compound & space group & functional & result \\
\hline
delafossite copper scandium oxide & R$\bar{3}$m & r²SCAN & unit cell volume (hexagonal axes) 152.5 Å³; number of formula units Z 3 \\
orthorhombic neodymium gallium oxide (NdGaO$_{3}$) & Pnma & BLYP & unit cell volume (20 atoms) 248.4 Å³ \\